DFT results

When hexagonal Sm₃MnAlS₇ (P6₃, no. 173) is calculated with r²SCAN, the electric field gradient V_zz at Mn is -0.29 ×10²¹ V/m², the asymmetry parameter η of the Mn EFG tensor is 0.00, the Mn NQCC (absolute value) is 2.35 MHz, the maximum manganese nuclear quadrupole resonance (NQR) frequency is 0.704 MHz, the electric field gradient V_zz at Al is -0.28 ×10²¹ V/m² and the asymmetry parameter η of the Al EFG tensor is 0.00.
We ran r²SCAN on Pt7SnSi2 (I4/mmm) and found that its electric field gradient V_zz at Sn is 2.90 ×10²¹ V/m², its asymmetry parameter η of the Sn EFG tensor is 0.00 and its asymmetry parameter η of the Si EFG tensor is 0.00.